| Compound | Space group | System | Theory | Remark | Result | lab value |
|---|---|---|---|---|---|---|
| (AsCl4)(BCl4) | P-42m | - | r2SCAN+D4 | - | density 2.21 g/cm³; energy above competing phases 18 meV/atom | - |
| wurtzite AlN | P63mc | - | DFT (PBEsol) | - | lowest optical phonon at the zone centre (negative if imaginary) 235.5 cm⁻¹; mean lattice thermal conductivity at 300 K 304.6 W/(m K); lattice thermal conductivity across the c axis at 300 K 314.8 W/(m K); lattice thermal conductivity along the c axis at 300 K 284.2 W/(m K); mean lattice thermal conductivity at 300 K with a single isotope of each element 305.0 W/(m K) | thermal conductivity 180 W/(m K) (ceramic, sintered), thermal conductivity 260 W/(m K) (substrate ceramic), thermal conductivity 180 W/(m K) (substrate ceramic) |
| Ge2ZrTiO6 | Fm-3m | - | DFT (PBEsol) | - | lowest optical phonon at the zone centre (negative if imaginary) -258.6 cm⁻¹; mean electronic relative permittivity 9.100; long-wavelength refractive index (mean over directions) 3.017; birefringence (extraordinary less ordinary index) 0.000 | - |
| monoclinic Hf2TiS6 | #12 | two-dimensional (2D) nanosheet, 1 layer | PBE+D3(BJ) | - | cleavage energy 0.4 J/m² | - |
| Pb3V2O8 | P21/c | - | hybrid DFT (HSE06) | - | computed band gap 4.1 eV | - |
| trigonal AuAg2Sn | #164 | - | DFT (PBEsol) | - | lowest optical phonon at the zone centre (negative if imaginary) 42.23 cm⁻¹; resistivity from phonons at 300 K (in the basal plane) 7.845 μΩ cm; resistivity from phonons at 300 K (along c) 10.11 μΩ cm; electron-phonon coupling constant λ 0.511; electrons' mean free path at 300 K 11.01 nm | - |
| Heusler Ru2TiSn | - | - | DFT (r2SCAN) | - | volume 15 Å³ per atom | - |
| tetragonal Pt5GaP | #123 | - | DFT (LDA) | - | density of states within about 0.2 eV of the Fermi level 0.150 states/eV per atom | - |
| rhombohedral SnSb2Se2Te2 | #160 | two-dimensional (2D) nanosheet, 1 layer | rVV10 | - | cleavage energy 0.4 J/m² | - |
| hexagonal ordered Sr0.5Ca0.5Ga2 | #187 | - | DFT (r2SCAN) | - | volume 23 Å³ per atom | - |
| tetragonal LuAu2 | #139 | - | DFT (PBEsol) | - | volume 19 Å³ per atom | - |
| HoNiSb | F-43m | - | DFT (PBE) | - | magnetic moment 1.3 μB per atom | - |
| ScInGaN3 | P3m1 | - | DFT (PBEsol) | - | lowest optical phonon at the zone centre (negative if imaginary) 110.9 cm⁻¹; mean lattice thermal conductivity at 300 K 5.857 W/(m K); lattice thermal conductivity across the c axis at 300 K 6.199 W/(m K); lattice thermal conductivity along the c axis at 300 K 5.173 W/(m K); mean lattice thermal conductivity at 300 K with a single isotope of each element 5.866 W/(m K); mean electronic relative permittivity 9.469 | - |
| brannerite-type ZnV2O6 | #12 | - | DFT (r2SCAN) | - | formation energy -2.3 eV per atom | - |
| CaGe2 | I4/mmm | - | MACE-MPA-0 (machine-learned potential) | doubtful: the cell is unstable against strain in DFT | elastic constant C11 43.72 GPa; elastic constant C12 27.28 GPa; elastic constant C13 4.28 GPa; elastic constant C33 141.5 GPa; elastic constant C44 -19.82 GPa | - |
| orthorhombic Cs3(OH)3·2H2O | #38 | - | r2SCAN, of the electrons alone | - | refractive index 1.610; birefringence 0.041 | - |